Compound  Space group  Theory  Result
Hf6AlSn2 intermetallic  No. 189  DFT (r2SCAN)  bare Drude plasma energy 2.87 eV; minimum Drude plasma frequency over polarization directions 1.96 eV; energy of the lowest plasmon mode 16.17 eV; localised surface plasmon Q factor (−ε1/ε2) for 633 nm light 0.04; solar energy absorption of an opaque layer 47 %; luminous transmittance T_lum for a 10 nm thin film 24 %
thallium copper plutonium sulfide (TlCuPu2S4)  No. 63  DFT (r2SCAN)  theoretical smallest direct band-gap energy Eg,dir 0.49 eV; theoretical Eg (with SOC) 0.40 eV